monoclinic K2AsS3 in #12 / r²SCAN / net magnetic moment: 0.00 μB per formula unit
hexagonal Ca2LaCu6 intermetallic in #191 / r²SCAN / net magnetic moment: 0.00 μB per formula unit
La2WO5(O2) in I4/mcm / r2SCAN+rVV10 / net magnetic moment: 0.00 μB per formula unit
BiRh3S6 in P-1 / r2SCAN+rVV10 / net magnetic moment: 0.00 μB per formula unit
paraelectric CsH2PO4 / r2SCAN+rVV10 / net magnetic moment: 0.00 μB per formula unit
trigonal YMg2Si2 (yttrium magnesium silicide) in #164 / r²SCAN / net magnetic moment: 0.00 μB per formula unit
orthorhombic La3Pt4In4 intermetallic in #55 / r²SCAN / net magnetic moment: 0.00 μB per formula unit
orthorhombic CaCoPt2Si2 (calcium cobalt platinum silicide) in #65 / r²SCAN / net magnetic moment: 0.00 μB per formula unit